Formula  Symmetry  Theory  Result
AlCoY₃  C2/m  DFT-r2SCAN  shortest Co–Co bond length 2.29 Å; shortest Al–Al bond length 2.61 Å; nearest-neighbour Y–Co distance 2.77 Å
C₁₂H₁₂O₃SeW  P1̄  r2SCAN+rVV10  nearest-neighbour H–C distance 1.08 Å; nearest-neighbour C–O distance 1.15 Å; shortest C–C bond length 1.34 Å; nearest-neighbour W–C distance 1.97 Å; nearest-neighbour C–Se distance 2.00 Å
Al₇Ag₅Y  Imm2  DFT-r2SCAN  nearest-neighbour Ag–Al distance 2.61 Å; shortest Al–Al bond length 2.65 Å; nearest-neighbour Y–Al distance 3.17 Å
Tc₂ReSe₄  P1  DFT-r2SCAN  nearest-neighbour Tc–Se distance 2.49 Å; nearest-neighbour Re–Se distance 2.51 Å
Ni₂PuGeH  Cmcm  DFT-r2SCAN  nearest-neighbour Ni–H distance 1.72 Å; nearest-neighbour Ni–Ge distance 2.39 Å; nearest-neighbour Pu–H distance 2.66 Å
TaPNCl₇  P2₁/c  r2SCAN+rVV10  nearest-neighbour P–N distance 1.55 Å; nearest-neighbour Ta–N distance 1.86 Å; nearest-neighbour P–Cl distance 1.97 Å; nearest-neighbour Ta–Cl distance 2.30 Å
AuCuHf  P4/mmm  DFT-r2SCAN  nearest-neighbour Cu–Au distance 2.76 Å; nearest-neighbour Hf–Au distance 2.76 Å
Pt₆Pd₂Ir  C2/m  DFT-r2SCAN  nearest-neighbour Ir–Pt distance 2.74 Å; nearest-neighbour Pd–Pt distance 2.74 Å; shortest Pt–Pt bond length 2.76 Å
Ga₂Zn₃Sc₃  Cmcm  DFT-r2SCAN  nearest-neighbour Zn–Ga distance 2.47 Å; nearest-neighbour Sc–Zn distance 2.83 Å
Mn₈PoO₁₆  P1̄  r2SCAN+U  nearest-neighbour Mn–O distance 1.88 Å; nearest-neighbour Po–O distance 2.35 Å
Ga₂Co₇Y₃  R3̄m  DFT-r2SCAN  nearest-neighbour Co–Ga distance 2.44 Å; shortest Co–Co bond length 2.46 Å; nearest-neighbour Y–Co distance 2.91 Å; nearest-neighbour Y–Ga distance 2.98 Å
Ni₂SrRb₃F₉  P3̄m1  r2SCAN+U  nearest-neighbour Ni–F distance 1.99 Å; nearest-neighbour Sr–F distance 2.35 Å; nearest-neighbour Rb–F distance 2.92 Å